Calculated properties

With r2SCAN + spin-orbit coupling, we obtain for FeTa2S6 in Cm (remark: The undoped crystal's own electrons and holes change the coefficient by 10 μV/K or more up to 10¹⁸ per cm³ at 900 K, and the second set's often at heavier doping and lower temperature too. Those values hang on the gap, and on giving electrons and holes the same relaxation time. r2SCAN usually makes a gap too narrow) a relaxation-time-normalized electrical conductivity of the undoped crystal at 600 K of 7.9e-05 ×10¹⁸ per Ω m s and a relaxation-time-normalized electrical conductivity of the undoped crystal at 900 K of 0.0076 ×10¹⁸ per Ω m s.

With r2SCAN + spin-orbit coupling, we obtain for CuInZrSe3 in Cmcm (remark: The undoped crystal's own electrons and holes change the coefficient by 10 μV/K or more up to 10¹⁹ per cm³ at 600 K and up to 10²⁰ at 900 K, and the second set's often at heavier doping and lower temperature too. Those values hang on the gap, and on giving electrons and holes the same relaxation time. r2SCAN usually makes a gap too narrow. HSE06 gives these bands a gap of 0.78 eV) a relaxation-time-normalized electrical conductivity of the undoped crystal parallel to the c axis at room temperature of 0.00041 ×10¹⁸ per Ω m s, a relaxation-time-normalized electrical conductivity of the undoped crystal parallel to the c axis at 600 K of 0.090 ×10¹⁸ per Ω m s and a relaxation-time-normalized electrical conductivity of the undoped crystal parallel to the c axis at 900 K of 0.65 ×10¹⁸ per Ω m s.

With r2SCAN + spin-orbit coupling, we obtain for Be2SnGeAs4 in I-4 (remark: The undoped crystal's own electrons and holes change the coefficient by 10 μV/K or more up to 10¹⁸ per cm³ at 900 K, and the second set's often at heavier doping and lower temperature too. Those values hang on the gap, and on giving electrons and holes the same relaxation time. r2SCAN usually makes a gap too narrow. HSE06 gives these bands a gap of 1.19 eV) an intrinsic a-axis conductivity normalised by the relaxation time τ at 600 K of 0.0016 ×10¹⁸ per Ω m s, an intrinsic a-axis conductivity normalised by the relaxation time τ at 900 K of 0.050 ×10¹⁸ per Ω m s, a relaxation-time-normalized electrical conductivity of the undoped crystal parallel to the c axis at 600 K of 0.00091 ×10¹⁸ per Ω m s and a relaxation-time-normalized electrical conductivity of the undoped crystal parallel to the c axis at 900 K of 0.030 ×10¹⁸ per Ω m s.

Calculations on W3MoSe6S2 in P3m1 with HSE06 + spin-orbit coupling yield an intrinsic a-axis conductivity normalised by the relaxation time τ at 600 K of 0.0044 ×10¹⁸ per Ω m s and an intrinsic a-axis conductivity normalised by the relaxation time τ at 900 K of 0.086 ×10¹⁸ per Ω m s.

With r2SCAN + spin-orbit coupling, we obtain for Mg2SnSiAs4 in I-4 a relaxation-time-normalized electrical conductivity of the undoped crystal at 900 K of 0.00047 ×10¹⁸ per Ω m s.

Calculations on Cs2SnAs2 in Ibam with HSE06 + spin-orbit coupling yield a relaxation-time-normalized electrical conductivity of the undoped crystal at 900 K of 0.00023 ×10¹⁸ per Ω m s.

With r2SCAN + spin-orbit coupling, we obtain for SrZn2As2 in P-3m1 (remark: The undoped crystal's own electrons and holes change the coefficient by 10 μV/K or more up to 10¹⁹ per cm³ at 900 K, and the second set's often at heavier doping and lower temperature too. Those values hang on the gap, and on giving electrons and holes the same relaxation time. r2SCAN usually makes a gap too narrow. HSE06 gives these bands a gap of 1.05 eV) an intrinsic a-axis conductivity normalised by the relaxation time τ at room temperature of 1.3e-05 ×10¹⁸ per Ω m s, an intrinsic a-axis conductivity normalised by the relaxation time τ at 600 K of 0.016 ×10¹⁸ per Ω m s, an intrinsic a-axis conductivity normalised by the relaxation time τ at 900 K of 0.23 ×10¹⁸ per Ω m s, a relaxation-time-normalized electrical conductivity of the undoped crystal parallel to the c axis at room temperature of 1.6e-06 ×10¹⁸ per Ω m s, a relaxation-time-normalized electrical conductivity of the undoped crystal parallel to the c axis at 600 K of 0.0025 ×10¹⁸ per Ω m s and a relaxation-time-normalized electrical conductivity of the undoped crystal parallel to the c axis at 900 K of 0.039 ×10¹⁸ per Ω m s.

With r2SCAN + spin-orbit coupling, we obtain for Cu2HgSiSe3S in Cm (remark: The undoped crystal's own electrons and holes change the coefficient by 10 μV/K or more up to 10¹⁹ per cm³ at 600 K and up to 10²⁰ at 900 K, and the second set's often at heavier doping and lower temperature too. Those values, of which some even have their sign reversed, hang on the gap, and on giving electrons and holes the same relaxation time. r2SCAN usually makes a gap too narrow. HSE06 gives these bands a gap of 1.05 eV) a largest principal value of the undoped σ/τ tensor at room temperature of 0.0019 ×10¹⁸ per Ω m s, a largest principal value of the undoped σ/τ tensor at 600 K of 0.17 ×10¹⁸ per Ω m s, a largest principal value of the undoped σ/τ tensor at 900 K of 1.0 ×10¹⁸ per Ω m s, an undoped σ/τ along the second-best conducting axis at room temperature of 0.0018 ×10¹⁸ per Ω m s, an undoped σ/τ along the second-best conducting axis at 600 K of 0.16 ×10¹⁸ per Ω m s and an undoped σ/τ along the second-best conducting axis at 900 K of 0.91 ×10¹⁸ per Ω m s.

With HSE06 + spin-orbit coupling, we obtain for Sc4GeTe4 in C2/m a largest principal value of the undoped σ/τ tensor at room temperature of 30 ×10¹⁸ per Ω m s, a largest principal value of the undoped σ/τ tensor at 600 K of 32 ×10¹⁸ per Ω m s, a largest principal value of the undoped σ/τ tensor at 900 K of 34 ×10¹⁸ per Ω m s, an undoped σ/τ along the second-best conducting axis at room temperature of 27 ×10¹⁸ per Ω m s, an undoped σ/τ along the second-best conducting axis at 600 K of 30 ×10¹⁸ per Ω m s and an undoped σ/τ along the second-best conducting axis at 900 K of 34 ×10¹⁸ per Ω m s.

Calculations on calcium triphosphide in P-1 with r2SCAN + spin-orbit coupling (remark: The undoped crystal's own electrons and holes change the coefficient by 10 μV/K or more up to 10¹⁹ per cm³ at 300 K, up to 10²⁰ at 600 K and up to 10²⁰ at 900 K, and the second set's often at heavier doping and lower temperature too. Those values, of which some even have their sign reversed, hang on the gap, and on giving electrons and holes the same relaxation time. r2SCAN usually makes a gap too narrow. HSE06 gives these bands a gap of 0.33 eV) yield an undoped σ/τ along the least conducting axis at room temperature of 0.38 ×10¹⁸ per Ω m s, an undoped σ/τ along the least conducting axis at 600 K of 1.3 ×10¹⁸ per Ω m s and an undoped σ/τ along the least conducting axis at 900 K of 2.8 ×10¹⁸ per Ω m s.

With r2SCAN + spin-orbit coupling, we obtain for BaCu4As2 in R-3m (remark: The undoped crystal's own electrons and holes change the coefficient by 10 μV/K or more up to 10²¹ per cm³ at 300 K, up to 10²¹ at 600 K and up to 10²¹ at 900 K, and the second set's often at heavier doping and lower temperature too. Those values, of which some even have their sign reversed, hang on the overlap, and on giving electrons and holes the same relaxation time. r2SCAN can close a real gap) a relaxation-time-normalized electrical conductivity of the undoped crystal at room temperature of 170 ×10¹⁸ per Ω m s, a relaxation-time-normalized electrical conductivity of the undoped crystal at 600 K of 170 ×10¹⁸ per Ω m s and a relaxation-time-normalized electrical conductivity of the undoped crystal at 900 K of 180 ×10¹⁸ per Ω m s.

With r2SCAN + spin-orbit coupling, we obtain for YbHgSn in P6_3mc (remark: The undoped crystal's own electrons and holes change the coefficient by 10 μV/K or more up to 10²¹ per cm³ at 300 K, up to 10²¹ at 600 K and up to 10²¹ at 900 K, and the second set's often at heavier doping and lower temperature too. Those values, of which some even have their sign reversed, hang on the overlap, and on giving electrons and holes the same relaxation time. r2SCAN can close a real gap) a relaxation-time-normalized electrical conductivity of the undoped crystal at room temperature of 76 ×10¹⁸ per Ω m s, a relaxation-time-normalized electrical conductivity of the undoped crystal at 600 K of 110 ×10¹⁸ per Ω m s and a relaxation-time-normalized electrical conductivity of the undoped crystal at 900 K of 160 ×10¹⁸ per Ω m s.